Calculated properties

Sr3In2Ga9 in Immm; r²SCAN; distance to the convex hull 84 meV per atom; cohesion energy 2.96 eV atom⁻¹; N(EF) 0.34 per eV per atom; bare electronic specific heat coefficient γ 11.2 mJ/(mol K²); mass density 5.89 g cm⁻³